| formula | space group | functional | remark | net moment m per formula unit [Bohr magnetons] |
|---|---|---|---|---|
| VTiSr$_{2}$O$_{6}$ | P4/mmm | WC | doubtful: the smearing may have much effect on the result; other calculations of this phase find no net moment | 0.89 |
| pyrophanite (MnTiO3) | R-3 | PBE0 | in its own antiferromagnetic order | 0.00 |